Calculated properties

Within r2SCAN+U, MoP2O7 (C2) is found to have an electron density of states mass of 4.1 m_e, an effective density of conduction states at 300 K of 2.1e+20 per cm³, a distance to the next conduction band of its spin of 1.14 eV, a hole mass of 7.0 m_e, a hole density of states mass of 6.3 m_e and an effective density of valence states at 300 K of 3.9e+20 per cm³.
Within r2SCAN+U, Y2NiTiO6 (#146) is found to have an electron density of states mass of 13 m_e, an effective density of conduction states at 300 K of 1.2e+21 per cm³, a distance to the next conduction band of its spin of 0.00 eV, a hole mass of 7.9 m_e, a hole density of states mass of 16 m_e and an effective density of valence states at 300 K of 1.6e+21 per cm³.
Co(NH3)2Cl2 (#12) was studied in r2SCAN+U+rVV10, where its electron density of states mass equals 22 m_e, its effective density of conduction states at 300 K equals 2.6e+21 per cm³, its distance to the next conduction band of its spin equals 0.00 eV, its hole mass equals 5.6 m_e, its hole density of states mass equals 10 m_e and its effective density of valence states at 300 K equals 8.5e+20 per cm³.
Li2ScSbSe4 (#10) was studied in r²SCAN, where its electron density of states mass equals 1.4 m_e, its effective density of conduction states at 300 K equals 4.2e+19 per cm³, its distance to the next conduction band equals 0.20 eV, its hole mass equals 0.31 m_e, its hole density of states mass equals 0.42 m_e and its effective density of valence states at 300 K equals 6.9e+18 per cm³.
C4H10CdN6OS2 (#13) was studied in r2SCAN+rVV10, where its electron density of states mass equals 6.2 m_e, its effective density of conduction states at 300 K equals 3.9e+20 per cm³, its distance to the next conduction band equals 0.00 eV, its hole mass equals 2.4 m_e, its hole density of states mass equals 5.5 m_e and its effective density of valence states at 300 K equals 3.2e+20 per cm³.
RbSi (#218) was studied in r²SCAN, where its electron density of states mass equals 3.7 m_e, its effective density of conduction states at 300 K equals 1.7e+20 per cm³, its distance to the next conduction band equals 0.00 eV, its hole mass equals 2.0 m_e, its hole density of states mass equals 7.3 m_e and its effective density of valence states at 300 K equals 5e+20 per cm³.
FrSrSb (#129) was studied in r2SCAN+rVV10, where its electron density of states mass equals 0.20 m_e, its effective density of conduction states at 300 K equals 2.3e+18 per cm³, its distance to the next conduction band equals 0.38 eV, its hole mass equals 1.2 m_e, its hole density of states mass equals 3.0 m_e and its effective density of valence states at 300 K equals 1.3e+20 per cm³.
SrCa6O(PO4)4 (R-3m) was studied in r²SCAN, where its electron density of states mass equals 0.62 m_e, its effective density of conduction states at 300 K equals 1.2e+19 per cm³, its distance to the next conduction band equals 1.12 eV, its hole mass equals 15 m_e, its hole density of states mass equals 26 m_e and its effective density of valence states at 300 K equals 3.4e+21 per cm³.
Within r2SCAN+rVV10, Fr2PCl5 (#107) is found to have an electron density of states mass of 2.6 m_e, an effective density of conduction states at 300 K of 1.1e+20 per cm³, a distance to the next conduction band of 0.39 eV, a hole mass of 3.0 m_e, a hole density of states mass of 6.4 m_e and an effective density of valence states at 300 K of 4.1e+20 per cm³.
LiScC (#216) was studied in r²SCAN, where its electron density of states mass equals 1.8 m_e, its effective density of conduction states at 300 K equals 6.1e+19 per cm³, its distance to the next conduction band equals 3.24 eV, its hole mass equals 1.4 m_e, its hole density of states mass equals 5.4 m_e and its effective density of valence states at 300 K equals 3.2e+20 per cm³.
Within r2SCAN+U, Mo(S2O5)(SO4) (#9) is found to have an electron density of states mass of 5.2 m_e, an effective density of conduction states at 300 K of 3e+20 per cm³, a distance to the next conduction band of its spin of 1.21 eV, a hole mass of 11 m_e, a hole density of states mass of 8.4 m_e and an effective density of valence states at 300 K of 6.2e+20 per cm³.
Ag2PuCl6 (#14) was studied in r2SCAN+rVV10, where its electron density of states mass equals 8.3 m_e, its effective density of conduction states at 300 K equals 6e+20 per cm³, its distance to the next conduction band of its spin equals 0.00 eV, its distance to the conduction bottom of the other spin equals 1.26 eV, its hole mass equals 3.7 m_e and its hole density of states mass equals 5.5 m_e.
V2OF5 (#7) was studied in r2SCAN+U, where its electron density of states mass equals 5.1 m_e, its effective density of conduction states at 300 K equals 2.9e+20 per cm³, its distance to the next conduction band of its spin equals 0.08 eV, its distance to the conduction bottom of the other spin equals 1.11 eV, its hole mass equals 7.5 m_e and its hole density of states mass equals 8.2 m_e.
NaLi2AsF6 (#146) was studied in r²SCAN, where its electron density of states mass equals 3.9 m_e, its effective density of conduction states at 300 K equals 1.9e+20 per cm³, its distance to the next conduction band equals 0.55 eV, its hole mass equals 9.1 m_e, its hole density of states mass equals 17 m_e and its effective density of valence states at 300 K equals 1.7e+21 per cm³.
Within r²SCAN, TlRhF5 (C2/c) is found to have an electron density of states mass of 21 m_e, an effective density of conduction states at 300 K of 2.4e+21 per cm³, a distance to the next conduction band of its spin of 0.00 eV, a hole mass of 10 m_e, a hole density of states mass of 19 m_e and an effective density of valence states at 300 K of 2e+21 per cm³.
Cu2Sc2Ge4O13 (#11) was studied in r²SCAN, where its electron density of states mass equals 21 m_e, its effective density of conduction states at 300 K equals 2.4e+21 per cm³, its distance to the next conduction band of its spin equals 0.00 eV, its hole mass equals 16 m_e, its hole density of states mass equals 9.1 m_e and its effective density of valence states at 300 K equals 6.8e+20 per cm³.